First-principles data

Formula; Symmetry; Theory; E_VBM − E_VBM(opposite spin) [eV]; Absolute difference between majority- and minority-spin CBM energies [eV]
Eu2AtBr3; P63mc, No. 186; r²SCAN+rVV10; 2.46; 0.50